Calculated properties

Formula	Space group	Theory	ΔH_f [eV atom⁻¹]
Sn2GeS4	Cm	r²SCAN+rVV10	-0.39
Zn4OS3	P-43m	DFT (r2SCAN)	-1.07
La3O4At	P4/mmm	DFT (PBEsol)	-3.26
Hf2W3	R-3m	PET-OMAD-S (machine-learned potential)	0.08